Calculated properties

At the r2SCAN+U level, In2AlVO6 (R3) shows a rms displacement along one axis at 0 K (In) of 0.033 Å, a rms displacement along one axis at 0 K (Al) of 0.043 Å, a rms displacement along one axis at 0 K (V) of 0.036 Å and a rms displacement along one axis at 0 K (O) of 0.052 Å.
According to r²SCAN, Rb₂Gd₄Cu₄S₉ (#12) has a rms displacement along one axis at 0 K (Rb) of 0.050 Å, a rms displacement along one axis at 0 K (Gd) of 0.035 Å, a rms displacement along one axis at 0 K (Cu) of 0.055 Å and a rms displacement along one axis at 0 K (S) of 0.051 Å.